DFT results

At the r2SCAN level, Cu2V2La (space group Pmmm) shows a total spin moment of 0.00 μB/formula unit.
At the r2SCAN level, AlAuMg2 (space group Cmcm) shows a magnetic moment of 0.00 μB per formula unit.
According to r²SCAN+rVV10, Na2Mg3F8 (space group C2/m) has a magnetic moment of 0.00 μB/formula unit.
At the r2SCAN level, HgBiF5 (space group P3m1) shows a net moment of 0.00 μB/formula unit.
At the r2SCAN level, cubic perovskite PaBaO3 shows a net magnetic moment of 0.00 μB per formula unit.
According to PBEsol, Mn5Pb2Al (space group I4/mmm) (remark: another spin order may be lower) has a net moment per formula unit of 13.14 μB.
At the PBE level, NiCo3SiGe (space group P3m1) (remark: another spin order may be lower) shows a net magnetic moment of 0.86 μB per formula unit.
According to PBE, PdFe2 (space group I4/mmm) has a total magnetic moment of 5.70 μB per formula unit.
At the PBE+U level, NaCoAlF6 (space group P321) (remark: another spin order may be lower) shows a total spin moment per formula unit of 3.00 μB.
According to PBEsol, cubic ZrMgF6 has a total magnetic moment of 0.00 μB/formula unit.
At the r2SCAN level, DyRbSe4 (space group P4/nbm) (remark: 4f moments left out) shows a total spin moment per formula unit of 0.00 μB.
At the HSE06 level, Ge13Se3 (space group Cmcm) shows a net magnetic moment of 0.00 μB/formula unit.
At the r²SCAN+rVV10 level, Cd2Cs3F7 (space group I4/mmm) shows a total magnetic moment per formula unit of 0.00 μB.
According to r2SCAN, L12 Ni3Ge has a magnetic moment of 0.00 μB/formula unit.
At the r2SCAN level, Y7Ir2Bi2 (space group Imm2) shows a total spin moment of 1.82 μB per formula unit.
According to r²SCAN+rVV10, Cu4Ni2Sr3P6 (space group Immm) has a net magnetic moment of 0.00 μB/formula unit.
According to r2SCAN, Pt2CoGe4 (space group C2/m) has a net moment m per formula unit of 0.00 μB.
At the r2SCAN level, Be3Ni5H (space group P4/mmm) shows a net moment per formula unit of 0.00 μB.
At the r2SCAN level, TiAgF6 (space group P-1) shows a magnetic moment of 0.00 μB per formula unit.
At the MS-PBEl level, MnIr2Zn (space group Fm-3m) (remark: not the ground state) shows a total magnetic moment of 3.11 μB/formula unit.
At the PBEsol level, PuGe (space group Pnma) (remark: another spin order may be lower) shows a net magnetic moment of 5.81 μB per formula unit.
At the r2SCAN level, AlMnIr2 (space group Pm-3m) shows a magnetic moment per formula unit of 0.00 μB.
According to r2SCAN, Ba2MnZn2As2O2 (space group I4/mmm) (remark: other calculations of this phase find no net moment) has a magnetic moment of 4.9 μB per formula unit.
According to PBE, IrTa3B6 (space group Amm2) has a magnetic moment per formula unit of 0.00 μB.
According to r2SCAN, InAu2Th (space group Fm-3m) has a net moment of 0.00 μB/formula unit.
At the PBEsol level, YSr2N2 (space group P-3m1) shows a total magnetization of 0.00 μB per formula unit.
According to PBEsol, SnGaNi (space group R-3m) has a total magnetic moment per formula unit of 0.00 μB.
According to r²SCAN+U+rVV10, NaFe2Cl6 (space group C2) has a net moment m per formula unit of 0.00 μB.
At the r2SCAN level, CrMg3O5 (space group P4/nmm) (remark: another spin order may be lower) shows a total magnetic moment of 2.00 μB per formula unit.
According to r2SCAN, MoMnBa2O6 (space group I4/mmm) (remark: not the ground state) has a magnetic moment per formula unit of 4.99 μB.
At the r2SCAN level, Mo7Li5N12 (space group C2/m) (remark: the magnetic order is undecided) shows a net magnetic moment of 1.03 μB per formula unit.
At the r2SCAN level, RuPd8Fe2 (space group C2/m) (remark: another spin order may be lower) shows a net magnetic moment of 11.76 μB per formula unit.